{"formula": "Y3Pd4As4", "sg": "Immm", "xc": "r2SCAN", "mean interband ε2 from 800 to 2500 nm": 19}